Ta6RhSb (tantalum rhodium antimonide) (space group No. 200)
functional: r²SCAN
Fermi-level density of states g(E_F) in the presence of SOC: 0.96 per eV per atom

Bi2ScRhO6 (bismuth scandium rhodium oxide) (space group No. 14)
functional: HSE
calculated minimum direct band gap: 3.16 eV
calculated energy gap including spin-orbit interaction: 2.47 eV
calculated smallest direct gap including spin–orbit coupling (SOC): 2.77 eV

Ba2Sr6Ir (space group Fm-3m)
functional: r²SCAN
average Bader volume of Ba: 55.2 Å3
average Bader volume of Sr: 49.4 Å3
average Bader volume of Ir: 63.5 Å3

amorphous Hf0.1667Si0.1667O0.6667, substitutional S on the O site (S_O)
functional: HSE
remark: this method missed its lab check; a learned potential made the glass
SD of vertical charge transition level from E_VBM across defect sites (q: +1 → 0): 0.44 eV
SD of vertical charge transition level from E_VBM across defect sites (q: 0 → +1): 0.29 eV
SD of vertical charge transition level from E_VBM across defect sites (q: -1 → 0): 0.55 eV

Ir2Al8Si (iridium aluminum silicide) (space group No. 12)
functional: r²SCAN
Im ε_inter at ħω = 3 eV: 29
Im ε_inter at ħω = 5 eV: 10

Cs4H2ClF (space group No. 74)
functional: HSE
calculated band gap E_g: 4.2 eV

L12 NbIr3 (110)/cubic ZnS (110)
functional: r2SCAN+rVV10
remark: this method failed a lab check: work of separation
W_sep: 2.50 J m⁻²

scandium(III) selenide (Sc2Se3) (space group No. 71), temperature: 600 K
functional: r²SCAN
median heat-carrier MFP: 16 nm
median v_g (heat carriers): 2.5 km s⁻¹
median phonon scattering time for heat-carrying modes: 6.2 ps

intermetallic Mn6PtAl (space group No. 200)
functional: MACE-MPA-0 (machine-learned potential)
remark: without LO-TO splitting
highest Γ-point phonon frequency: 298 cm^-1

intermetallic MoNi (space group No. 123)
functional: GGA-PBEsol
lowest zone-centre optic mode frequency (negative when imaginary): 183.2 cm^-1
300 K lattice-scattering resistivity in the basal plane: 14.24 μΩ-cm
c-axis resistivity due to electron-phonon scattering at 300 K: 19.58 μΩ-cm
electron-phonon coupling constant λ: 0.745
mean free path of electrons at 300 K: 4.471 nm

OsBrCl3 (space group No. 14)
functional: r2SCAN+rVV10
Os-projected spin moment magnitude from a calculation with spin-orbit coupling: 0.92 Bohr magnetons
Br-projected spin moment magnitude from a calculation with spin-orbit coupling: 0.16 Bohr magnetons

SrHf2O5 (strontium hafnium oxide) (space group No. 38)
functional: r²SCAN
formation energy ΔE_cp relative to the most competing phases: 102 meV atom⁻¹

(NH4)2SrFe(CN)6 (space group P21/c), electrons
functional: HSE06 with spin–orbit coupling
remark: The electrons are so heavy that they may hop rather than move in bands, which the calculation assumes
thermoelectric power (TEP) at 600 K with doping of 1e+18 per cubic centimetre: -754 μV K⁻¹
thermoelectric power (TEP) at 600 K with doping of 1e+19 per cubic centimetre: -555 μV K⁻¹
thermoelectric power (TEP) at 600 K with doping of 1e+20 per cubic centimetre: -357 μV K⁻¹
thermoelectric power (TEP) at 600 K with doping of 1e+21 per cubic centimetre: -158 μV K⁻¹

AuNCO (space group No. 63)
functional: r2SCAN+D3(BJ)
lowest zone-centre optic mode frequency (negative when imaginary): 23.68 cm^-1

CsIn2Sn2Br7 (cesium indium tin bromide) (space group No. 44)
functional: r2SCAN+rVV10
conduction-band effective mass along a: 0.32 m_e
electron effective mass m_e* along the c direction: 1.2 m_e
b-axis electron effective mass: 1.8 m_e

CaMgMo2O8 (calcium magnesium molybdenum oxide) (space group No. 119)
functional: r²SCAN
molybdenum 4d occupation number per atom: 3.4
occupied Mo 4d band centre relative to the VBM: -3.54 eV
oxygen 2p occupation number per atom: 4.9
occupied O 2p band centre relative to the VBM: -1.78 eV